Calculated properties

According to G0W0@r2SCAN, Ba₂In₄AsP₃ [P3m1, No. 156] (start: r²SCAN, carriers: holes) has a single-shot GW effective mass of holes in the lightest direction of 0.07 mₑ, a one-shot GW effective mass of holes in the heaviest direction of 0.41 mₑ, an assured hole DOS mass m_dh from single-shot GW of 0.21 mₑ, a hole complexity factor (G0W0) of 1.6 and an assured hole Fermi-surface complexity factor N_v*K* at the G₀W₀ level of 1.6.